Co1 Ga1 La2 O6 (R-3, #148), element: O, temperature: 1200, vacancies: 2 / PET-MAD corrected by r2SCAN+U, by classical dynamics (remark: an upper limit) / log₁₀ Dtr of O (or upper bound) at 1200 K for a vacancy fraction of 2% on its sublattice (classical MD, DFT-corrected potential): -7.37 cm²/s / log₁₀ σ_O (ionic, 1200 K, 2% of O sites vacant, value or upper limit): -1.89 log₁₀ of S/cm
quartz-type BAsO4 / PET-MAD corrected by r2SCAN, by classical dynamics (remark: an upper limit) / log₁₀ Dtr of O (or upper bound) at 1200 K for a vacancy fraction of 2% on its sublattice (classical MD, DFT-corrected potential): -7.82 cm²/s / log₁₀ σ_O (ionic, 1200 K, 2% of O sites vacant, value or upper limit): -2.24 log₁₀ of S/cm